Calculated properties

- PtTeSe/lead iodide vdW heterojunction: r²SCAN+rVV10 with HSE06 band edges conduction-band edge of PtTeSe above that of PbI₂ -0.220 eV